Simulation summary

Compound & Space group & Functional & Remark & Result & lab value \\
\hline
AuRhSe$_2$ & R-3m & DFT-PBEsol & - & atomic volume 21.5 Å3/atom & - \\
C$_{14}$H$_{15}$N$_3$ & Cc & r2SCAN+rVV10 & - & average QTAIM atomic volume of C 10.3 Å^3; average QTAIM atomic volume of H 6.2 Å^3; average QTAIM atomic volume of N 13.4 Å^3 & - \\
PtSnO$_4$ & I4$_1$md & DFT-r2SCAN & - & m$_n$* parallel to the (001) plane 0.45 mₑ; electron effective mass along [001] 0.74 mₑ & - \\
CsAcTeSe & R3m & r2SCAN+D3(BJ)-ATM & - & lowest Γ-point phonon frequency excluding acoustic modes (imaginary reported as negative) 47.93 cm⁻¹; ⟨ε$_∞$⟩ 4.820; directionally averaged long-wavelength refractive index 2.195; optical birefringence (extraordinary minus ordinary) -0.176 & - \\
Mo$_2$Rh$_3$Ag$_3$ & Amm2 & DFT-PBEsol & - & calculated bandgap 0.00 eV & - \\
Al$_2$O$_3$ & Pm & DFT-r2SCAN & - & enthalpy of formation -3.19 eV per atom & Al2O3 (rhombohedral, R-3c): formation enthalpy -1675.7 kJ/mol (298 K) \\
Fe-B-Hf-W metallic glass (20 at.% B, 13 at.% Hf and 10 at.% W, balance Fe) & - & DFT-r2SCAN & a learned potential made the glass; this method failed its lab check & vibrational thermal conductivity at 300 K 0.52 W/(m·K) & - \\
Hf$_6$NiSn$_2$ & P-62m & DFT-r2SCAN & - & reflectivity (450 nm) 45 %; reflectivity (550 nm) 50 %; reflectivity (633 nm) 53 %; reflectivity (650 nm) 54 % & - \\